Q: What does r2SCAN give for BaAm2Si2S8 (Cc)?
A: The Vzz at the Ba nucleus is 5.91 ×10²¹ V/m², the EFG asymmetry (Ba) is 0.22, the Ba quadrupolar coupling constant CQ (absolute value) is 33.8 MHz and the highest zero-field quadrupole resonance frequency of the Ba nuclei is 17.0 MHz.

Q: What does HSE06 give for Ni5Sb4O15 (P-3)?
A: The largest atomic magnetic moment is 1.72 μ_B, the net magnetization is 0.00 T and the energy change from FM to the most stable non-FM ordering is -8 meV per magnetic atom.

Q: What does r2SCAN+rVV10 give for rutile IrO2(110) grown on hexagonal BN(0001)?
A: The closest atomic contact across the interface is 1.61 Å and the interface dipole potential step ΔV is 0.505 eV.

Q: What does r2SCAN with HSE06 band edges give for lanthanum on the strontium site (La_{Sr}) in monoclinic GaO5SrTa (C2/c) (under the most favorable growth conditions for the defect) (remark: further charges may be stable)?
A: The defect formation energy at mid-gap is -0.96 eV.

Task: estimate the r2SCAN result for monoclinic Bi2Ti8V (C2/m).
Answer: E_f -0.06 eV/atom

Q: What does r2SCAN give for NdAsO4 (P21/c)?
A: The hole effective mass along the b axis is 3.2 mₑ, the hole mass mh at 10 degrees from [101] is 11 mₑ and the hole mass mh at 5 degrees from [10−1] is 12 mₑ.

Q: What does PBEsol give for orthorhombic Al2FePd6 (Fmmm)?
A: The DOS near EF (about ±0.2 eV) is 0.674 states/eV per atom, the spin polarization around the Fermi energy is -50.52 % and the maximum site-projected spin moment is 3.088 μ_B.

Q: What does r2SCAN give for hexagonal Cu3Mg2Y (P63/mmc)?
A: The E_f is -0.13 eV/atom.